CuNO3 (space group R-3c)
functional: DFT (r2SCAN)
energy above hull (E_hull): 164 meV/atom
crystal binding energy relative to isolated atoms: 3.73 eV atom⁻¹
crystallographic density Dx: 4.20 g/cc

Ba5Zn3 (space group P4/mmm)
functional: r²SCAN+rVV10
average partial charge on barium by Bader partitioning: 0.81 e
average partial charge on zinc by Bader partitioning: -1.35 e

Al(100) (Fm-3m)/CoCr2O4(110) (Fd-3m) interface
functional: r²SCAN+rVV10 with HSE06 band edges
remark: this method failed a lab check: a barrier's change between two metals on one substrate
barrier height ΦBn: 1.56 eV
barrier height ΦBp: 2.30 eV

BaSnP2 (space group I-42d), temperature: 600, bands: hse06, carriers: electrons, doping: 19
functional: strained cells' levels (r²SCAN, without spin-orbit coupling)
deformation potential constant E1 for electrons: 1.1 eV

Sc2NH2 (space group P-3m1)
functional: DFT (r2SCAN)
dip position in the reflection spectrum: 500 nm
R at the reflectance dip: 26 %

Fe2Te (space group P-3m1), sheet, 2 layers
functional: rVV10
remark: doubtful
MCA energy (positive for easy-axis anisotropy): 0.179 meV/atom
E_MCA/A of the film (> 0 for easy axis): 2.461 mJ/m²

SrAl2Te4 (space group I422), -1.5% biaxial strain in the (001) plane
functional: DFT (PBEsol)
lowest zone-center optical phonon frequency (negative if imaginary): 37.55 cm-1
average electronic part of the relative permittivity: 8.309
polarization-averaged long-wavelength refractive index: 2.882

Ta6VMo (space group I4/mmm)
functional: DFT (r2SCAN)
average partial charge on tantalum by Bader partitioning: 0.06 e
average partial charge on vanadium by Bader partitioning: 0.43 e
average partial charge on molybdenum by Bader partitioning: -0.80 e

Ni3Pd4Cu2 (space group C2/m)
functional: DFT (r2SCAN)
DOS(EF): 0.76 per eV per atom

Mn2GaB2 (space group Cmmm)
functional: DFT (r2SCAN)
incompressibility: 137 GPa

Ca2SnSe4 (space group Cmmm)
functional: Boltzmann equation in r²SCAN+rVV10
coherence fraction κC/(κP + κC) at 300 K from r2SCAN BTE calculations: 4.96 %
max/min LTC anisotropy at 300 K (DFT-r2SCAN + BTE): 2.09
minimum principal component of κph(300 K) from the BTE at the r²SCAN level: 3.07 W/m·K
mean fractional phonon linewidth at T = 300 K from r²SCAN Boltzmann transport calculations: 1.88 %
lattice thermal conductivity (κxx + κyy + κzz)/3 at 300 K (r2SCAN, BTE): 4.24 W/m·K
direction-averaged lattice thermal conductivity κL for 50 nm grains at 300 K from dispersion-corrected r2SCAN: 2.8 W/m·K

Sr4CaNb3O12 (space group Im-3m)
functional: DFT (r2SCAN)
ΔEf: -3.13 eV atom⁻¹